Computed values

formula; symmetry; functional; remark; result
tetragonal Co4Cu5; I4/mmm, No. 139; MACE-MPA-0 (machine-learned potential); -; "unit cell volume 206.9 Å³; number of formula units Z 2; volume per atom 11.49 Å³"
Hg2SSe; I-42d; Stillinger-Weber (force field); -; "unit cell volume (16 atoms) 425.3 Å³; volume per atom 26.58 Å³"
tetragonal Mg38HgS39; P4, No. 75; DFT (r2SCAN); -; "unit cell volume (Z = 1) 1418 Å³; volume per atom 18.18 Å³"
monoclinic La4CoBi2; P2_1/m, No. 11; SevenNet-l3i5 (machine-learned potential); doubtful: it relaxed to a cell whose proportions differ from the given one's by over 8%; "unit cell volume 469.9 Å³; number of formula units Z 2"
orthorhombic Sr2In2Se5; Ima2, No. 46; DFT (r2SCAN); -; "unit cell volume 1075 Å³; number of atoms in the cell 36"
KInF4; I-4m2; PET-MAD-S 1.6 (machine-learned potential); -; unit cell volume (Z = 2) 199.7 Å³
orthorhombic WVS4; Cmm2, No. 35; rev-vdW-DF2; -; "unit cell volume 210.7 Å³; number of formula units Z 2; volume per atom 17.56 Å³"
orthorhombic KNaNiF4; Fmm2, No. 42; PET-OMat-S (machine-learned potential); -; "unit cell volume (28 atoms) 406.8 Å³; volume per atom 14.53 Å³"
rhombohedral cesium lead trifluoride; R3c, No. 161; TPSS; -; "unit cell volume (hexagonal axes) 687.3 Å³; number of formula units Z 6"
rock-salt magnesia; -; DFT-PBEsol; -; unit cell volume (8 atoms) 74.96 Å³
tetragonal Co2NiPt; I4/mmm, No. 139; EAM (force field); -; "unit cell volume 93.93 Å³; number of formula units Z 2"
hexagonal CsMo3Te3; P6_3/m, No. 176; r²SCAN+rVV10; -; unit cell volume (14 atoms) 408.9 Å³
tetragonal Y2Zn2Cd; P4/mbm, No. 127; r²SCAN+rVV10; -; unit cell volume (10 atoms) 223.1 Å³
orthorhombic Co3Ga4; Cmmm, No. 65; DFT (r2SCAN); -; unit cell volume (42 atoms) 528.4 Å³
Hg3Al2S6; R3; DFT-PBEsol; -; "unit cell volume (hexagonal axes) 791.1 Å³; number of atoms in the cell 33"
triclinic Re2Se4Cl5; P1, No. 1; r²SCAN+rVV10; -; "unit cell volume 299.2 Å³; number of atoms in the cell 11"
monoclinic SiGeN4; P2_1/c, No. 14; PET-OMat-S (machine-learned potential); -; "unit cell volume 97.61 Å³; number of formula units Z 2"
hexagonal W5Mo2N7; P-6m2, No. 187; LAK; -; "unit cell volume 145.8 Å³; number of atoms in the cell 14"
hexagonal Sc3Co13B2; P6/mmm, No. 191; DFT-PBE; -; "unit cell volume 217.6 Å³; number of formula units Z 1"
orthorhombic ZrRhSi; Pnma, No. 62; DFT (r2SCAN); -; unit cell volume (12 atoms) 192.1 Å³
trigonal TiRuCN; P-3m1, No. 164; r²SCAN-L; -; unit cell volume (Z = 2) 81.56 Å³
Cd10SeSTe8; Cm; DFT-PBE; -; unit cell volume (40 atoms) 1379 Å³
hexagonal NdCuGe; P6_3/mmc, No. 194; DFT (r2SCAN); -; "unit cell volume 124.6 Å³; number of formula units Z 2"
orthorhombic WFe2B2; Pmc2_1, No. 26; DFT-PBE; -; "unit cell volume (Z = 2) 96.20 Å³; volume per atom 9.620 Å³"